DFT results

According to PBEsol+DMFT, SmYCo (Immm) (+0.5% biaxial strain in the (100) plane) has an electronic specific heat coefficient of 9.912 mJ/(mol K²).
At the PBEsol+DMFT level, ordered W0.5Mo0.5O2 (Cmmm, #65) (uniaxial strain ε = -0.75% along [001]) shows an electronic specific heat coefficient of 2.481 mJ/(mol K²).
According to PBEsol+DMFT, the (10-10) surface of VIrGa (P-62m) (12.4 Å film) (remark: doubtful: the result may owe much to the strain of another method's geometry) has an electronic specific heat coefficient of 9.000 mJ/(mol K²).
At the PBEsol+DMFT level, Se6 V1 Zr2 (R-3, #148) shows an electronic specific heat coefficient of 52.002 mJ/(mol K²).
At the PBEsol+DMFT level, C1 Ta2 V1 (P6_3/mmc, #194) shows an electronic specific heat coefficient of 15.272 mJ/(mol K²).
According to PBEsol+DMFT, Al1 Cr2 Mn3 (P4/mmm, #123) has an electronic specific heat coefficient of 12.588 mJ/(mol K²).
According to PBEsol+DMFT, CaPd3Al2 (P6/mmm) has an electronic specific heat coefficient of 4.506 mJ/(mol K²).
According to PBEsol+DMFT, MgV2Ga4 (I4/mmm) has an electronic specific heat coefficient of 14.525 mJ/(mol K²).
At the PBEsol+DMFT level, Co1 Ni2 Ru5 (I4/mmm, #139) shows an electronic specific heat coefficient of 56.640 mJ/(mol K²).
According to PBEsol+DMFT, WMoSiN (Pmm2) has an electronic specific heat coefficient of 4.308 mJ/(mol K²).
At the PBEsol+DMFT level, ordered TiVSi2As1.5P0.5 (I4mm, #107) shows an electronic specific heat coefficient of 6.090 mJ/(mol K²).
According to PBEsol+DMFT, Al2 C2 Cr1 Nb3 (P3m1, #156) has an electronic specific heat coefficient of 8.272 mJ/(mol K²).